DFT results

Within r2SCAN, NbSnTa (space group I4mm, no. 107) is found to have a unscreened plasma energy of free electrons of 4.09 eV, a least unscreened plasma energy over polarisations of 3.89 eV, a lowest plasmon of 7.61 eV, a sunlight absorbed by an opaque piece of 45 %, a daylight through a 10 nm film of 20 % and a width of hyperbolic range of 0.00 eV.

Within r2SCAN, NiRhZn (space group P-3m1) is found to have a unscreened plasma energy of free electrons of 3.97 eV, a least unscreened plasma energy over polarisations of 3.84 eV, a lowest plasmon of 13.43 eV, a plasmonic quality −ε1/ε2 at 633 nm of 0.20, a sunlight absorbed by an opaque piece of 36 % and a daylight through a 10 nm film of 18 %.

Bi$_{2}$Ca$_{2}$Rh (space group C2/m, no. 12) was studied in r²SCAN+rVV10, where its unscreened plasma energy of free electrons equals 2.88 eV, its least unscreened plasma energy over polarisations equals 2.46 eV, its lowest plasmon equals 12.63 eV, its sunlight absorbed by an opaque piece equals 54 %, its daylight through a 10 nm film equals 38 % and its width of hyperbolic range equals 0.00 eV.

Within r2SCAN, HfPd2Cu (space group P4/mmm) is found to have a unscreened plasma energy of free electrons of 4.97 eV, a least unscreened plasma energy over polarisations of 4.03 eV, a lowest plasmon of 11.16 eV, a sunlight absorbed by an opaque piece of 48 %, a daylight through a 10 nm film of 24 % and a width of hyperbolic range of 0.00 eV.

Ba$_{2}$Ga$_{4}$Pt$_{5}$ (space group Fmmm, no. 69) was studied in r2SCAN, where its unscreened plasma energy of free electrons equals 3.10 eV, its least unscreened plasma energy over polarisations equals 2.11 eV, its lowest plasmon equals 11.74 eV, its plasmonic quality −ε1/ε2 at 633 nm equals 0.56 and its sunlight absorbed by an opaque piece equals 40 %.

Within r2SCAN, B$_{10}$PtY$_{2}$ (space group Pbam, no. 55) is found to have a unscreened plasma energy of free electrons of 3.39 eV, a least unscreened plasma energy over polarisations of 2.75 eV, a lowest plasmon of 19.23 eV, a sunlight absorbed by an opaque piece of 54 %, a daylight through a 10 nm film of 36 % and a width of hyperbolic range of 0.00 eV.

Within r²SCAN+rVV10, Ca$_{2}$LaSb$_{2}$ (space group P$\bar{3}$m1, no. 164) is found to have a unscreened plasma energy of free electrons of 2.30 eV, a least unscreened plasma energy over polarisations of 1.31 eV, a lowest plasmon of 12.64 eV, a sunlight absorbed by an opaque piece of 69 %, a daylight through a 10 nm film of 44 % and a width of hyperbolic range of 0.00 eV.

Within r2SCAN, BaCaLa$_{2}$Pt (space group P4/mmm, no. 123) is found to have a unscreened plasma energy of free electrons of 2.68 eV, a least unscreened plasma energy over polarisations of 2.38 eV, a lowest plasmon of 9.58 eV, a plasmonic quality −ε1/ε2 at 633 nm of 0.27, a sunlight absorbed by an opaque piece of 43 % and a daylight through a 10 nm film of 36 %.

Within r2SCAN, BiCoS$_{2}$ (space group R$\bar{3}$m, no. 166) is found to have a unscreened plasma energy of free electrons of 5.15 eV, a least unscreened plasma energy over polarisations of 1.21 eV, a lowest plasmon of 19.68 eV, an interband onset of 0.41 eV, a sunlight absorbed by an opaque piece of 44 % and a daylight through a 10 nm film of 27 %.

ordered Zr$_{0.5}$Ti$_{0.5}$Nb$_{7}$ (space group Cmmm, no. 65) was studied in r2SCAN, where its unscreened plasma energy of free electrons equals 6.13 eV, its least unscreened plasma energy over polarisations equals 5.32 eV, its lowest plasmon equals 10.53 eV, its plasmonic quality −ε1/ε2 at 633 nm equals 0.29, its sunlight absorbed by an opaque piece equals 30 % and its daylight through a 10 nm film equals 25 %.

AlAu$_{5}$Zn$_{2}$ (space group Pbam, no. 55) was studied in r2SCAN, where its unscreened plasma energy of free electrons equals 7.64 eV, its least unscreened plasma energy over polarisations equals 7.30 eV, its plasmonic quality −ε1/ε2 at 633 nm equals 0.95, its sunlight absorbed by an opaque piece equals 22 %, its daylight through a 10 nm film equals 24 % and its width of hyperbolic range equals 0.00 eV.

InSn$_{3}$Zr$_{12}$ (space group P4/mmm, no. 123) was studied in r2SCAN, where its unscreened plasma energy of free electrons equals 3.39 eV, its least unscreened plasma energy over polarisations equals 3.16 eV, its lowest plasmon equals 15.98 eV, its plasmonic quality −ε1/ε2 at 633 nm equals 0.15, its sunlight absorbed by an opaque piece equals 39 % and its daylight through a 10 nm film equals 25 %.